Computed values

| Formula | Space group | Functional | m*$_{h}$,∥c [m0] |
|---|---|---|---|
| SrLaNiTaO6 | #8 | r2SCAN+U | 2.2 |